DFT results

PBEsol gives C11b U2Mo a conventional cell volume (Z = 2) of 109.4 Å³. PBE+U predicts that RbMn4VO7 (Cmc21) has a unit cell volume of 693.2 Å³, a number of formula units Z of 4 and a volume per atom of 13.33 Å³. PBEsol gives Hf2ZrTiSi4 (#25) a cell volume of 133.2 Å³ and a number of atoms in the cell of 8. PET-OMAD-S (machine-learned potential) gives CaMg2Bi2 (P-3m1) a cell volume V (Z = 1) of 147.2 Å³. PBEsol predicts that rhombohedral gallium trifluoride has a volume of the unit cell (hexagonal axes, Z = 6) of 283.6 Å³. r2SCAN predicts that MgTiO2 (#187) has a unit-cell volume of 37.92 Å³, a number of atoms in the cell of 4 and a volume per atom of 9.480 Å³. PBEsol gives cubic titanium monocarbide a cell volume (Z = 4) of 79.21 Å³ and a volume per atom of 9.901 Å³. PBEsol gives Ti3Te (#223) a unit cell volume (Z = 2) of 134.9 Å³. r2SCAN predicts that NiPdSi2 (Pmc21) has a unit cell volume of 106.7 Å³, a number of formula units Z of 2 and a volume per atom of 13.33 Å³. r2SCAN predicts that Sc2PtZn3 (Fmmm) has a unit-cell volume of 811.2 Å³ and a number of atoms in the cell of 48. r2SCAN predicts that TaOS (#65) has a volume of the unit cell (Z = 4) of 184.5 Å³. r2SCAN gives MnRh5Au2 (#139) (remark: not the ground state) a unit cell volume (16 atoms) of 234.2 Å³.